crystal  space group  method  bulk modulus B0 [GPa]
MgB2GeN4  #121  r²SCAN  252
SrAl2P2  P63/mmc  MACE-MPA-0 (machine-learned potential)  69